We ran r2SCAN on AlScO₃ [No. 167] and found that its conventional cell volume (hexagonal axes, 30 atoms) is 282.5 Å³.

We ran r2SCAN+rVV10 on PtHf₃S₇Te [No. 160] and found that its volume of the unit cell (hexagonal axes, Z = 3) is 822.2 Å³.

When Al₂MnTl₃Te₆ [No. 12] is calculated with r2SCAN+rVV10, the conventional cell volume (24 atoms) is 690.5 Å³.

When Al₅GaAs₆ [No. 21] is calculated with r2SCAN, the unit cell volume (Z = 2) is 548.4 Å³ and the volume per atom is 22.85 Å³.

We ran PBEsol on Ti₃NbO₈ [No. 12] and found that its unit cell volume (Z = 2) is 255.9 Å³.

When orthorhombic MnLiO₂ is calculated with PET-OMat-S+D3(BJ) (machine-learned potential), the unit cell volume (8 atoms) is 74.83 Å³.

We ran MACE-MPA-0 (machine-learned potential) on Ta₄GeP₃ [No. 5] and found that its cell volume is 257.5 Å³ and its number of atoms in the cell is 16.

When MnFe [Pm-3m] is calculated with PET-OMat-S (machine-learned potential), the cell volume (Z = 1) is 22.17 Å³.